Calculated properties

| Crystal | Symmetry | Method | E_form [eV per atom] |
|---|---|---|---|
| SrNi2Al9 | I41/amd | r2SCAN | -0.34 |
| Ni5Cu2SiB2 | P4/mbm | r2SCAN | -0.23 |
| CsVN2 | Fd-3m | PBEsol | -0.89 |
| Bi2AlSe4Br | C2/m | r2SCAN+rVV10 | -0.68 |
| β-Co2As2O7 | C2/m | r2SCAN+U | -1.42 |
| Ce1 In2 O8 W1 | Cmmm | r2SCAN | -2.43 |
| B3 Co10 Ti1 | Fm-3m | r2SCAN | -0.19 |
| Mg4HgS5 | R3m | r2SCAN | -1.36 |